Crystal  Space group  Case  Theory  Remark  Result  experiment
Li2MnOSe  P42/mmc, no. 131  -  r2SCAN meta-GGA  -  current spin polarization along the optimal direction 0.0 %; maximum altermagnetic spin splitting 0.00 eV; average altermagnetic (AM) splitting of opposite-spin bands 0.000 eV; E(lowest non-altermagnetic order) − E(lowest altermagnetic order) -13.0 meV per magnetic atom  -
K2O6SbTa  Fm-3m, no. 225  -  r²SCAN, of the electrons alone, at long wavelengths  -  index of refraction (n) 2.045; refractive index anisotropy (Δn) 0.000  -
SbTeThY  R3m, no. 160  -  r²SCAN, from the optical spectrum  -  Drude plasma frequency 4.48 eV  -
ordered Mg0.5Cd0.5S  P-4m2, no. 115  (001) biaxial strain, ε = +3%  GW (G0W0@PBE)  -  theoretical E_gap 3.25 eV  -
Cs7I3Sn4  P-43m, no. 215  -  r²SCAN+rVV10  -  magnetic moment per atom 0.00 μ_B/atom  -
CsI (caesium iodide)  Fm-3m, no. 225  -  r²SCAN+U  -  crystal density 3.65 g/cm³  CsI (CsCl type, Pm-3m): density 4.51 g/cm³
ZnGeO3 (zinc metagermanate)  R-3c, no. 167  -  r2SCAN meta-GGA  -  electron effective mass m* 0.25 m_e  -
LaYb  Pm-3m, no. 221  -  r2SCAN meta-GGA  -  density of states at the Fermi level 1.40 per eV per atom  -
As2KRu2  I4/mmm, no. 139  -  r2SCAN meta-GGA  -  E_form -0.48 eV per atom  -
HoNbO6Sr2  I4/m, no. 87  -  HSE06 hybrid DFT  4f levels left out  theoretical E_gap 5.00 eV  -
Y2Se3Br  Cmcm  -  rev-vdW-DF2  -  mean atomic volume 27.6 Å^3/atom  -
AgBiTe2 (silver bismuth ditelluride)  R3m, no. 160  -  HSE06 hybrid DFT  -  theoretical E_gap 0.95 eV  AgBiTe2 (rocksalt (B1), Fm-3m): band gap 0.3 eV
AsInPd5  P4/mmm, no. 123  wavelength: 633, thickness: 10  r2SCAN meta-GGA  -  lowest plasma energy Ep over electric-field directions 3.09 eV; power reflection coefficient at 633 nm 65 %; localized surface plasmon resonance quality factor −ε1/ε2 at 633 nm 0.28; L* colour parameter 85; color coordinate a* -3; b* value 6  -
F6Hg3Ir  P-31m, no. 162  -  r²SCAN, for the best-conducting or the mean polarisation  -  first plasmon energy Ep (best-conducting or mean polarisation) 3.24 eV  -
CSi9  Cm, no. 8  -  DFT (PBE)  -  theoretical E_gap 0.00 eV  -
BaSe2 (barium diselenide)  C2/c, no. 15  -  G0W0 with spin-orbit coupling  -  theoretical E_gap 2.04 eV  -